| Formula | Symmetry | Method | Density [g/cm³] | Energy above competing phases [meV/atom] |
|---|---|---|---|---|
| Hf2 Se6 Zr1 | P-31m, No. 162 | r2SCAN+D4 | 6.58 | 0 |